Computed values

Crystal	Symmetry	Theory	Result
Ti4N3	C2/m	r²SCAN	volume of the unit cell (14 atoms) 150.5 Å³
Au2Zn2In	I4/mmm	PET-OMat-S (machine-learned potential)	cell volume V (10 atoms) 191.7 Å³
CuFeS2	I-42d	GGA-PBEsol	volume of the conventional unit cell (Z = 4) 270.6 Å³; volume per atom 16.91 Å³
PbFe3Ge2	P6/mmm	GGA-PBEsol	conventional cell volume (Z = 1) 89.87 Å³
InMgLi	P3m1	r²SCAN	cell volume V (3 atoms) 61.80 Å³
La2CaC	P-3m1	r²SCAN	conventional cell volume 127.3 Å³; number of formula units Z 1
Zr4InGeN2	P-6m2	rVV10	volume of the conventional unit cell (8 atoms) 136.8 Å³; volume per atom 17.10 Å³
Fe2PdNi5	Pmmm	EAM (force field)	unit cell volume (Z = 1) 93.29 Å³
ZnAgCd2	Pm	DFT-LDA	unit cell volume (4 atoms) 67.97 Å³
AlGaZnO4	Imma	PET-OMAD-S (machine-learned potential)	cell volume V 277.9 Å³; number of formula units Z 4; volume per atom 9.926 Å³
AlBiO2	P6_3/mmc	r²SCAN	volume of the unit cell (Z = 2) 108.9 Å³
Sn2N2BrI	Pmm2	PET-OMAD-S+D3(BJ) (machine-learned potential)	volume of the unit cell 128.4 Å³; number of formula units Z 1; volume per atom 21.40 Å³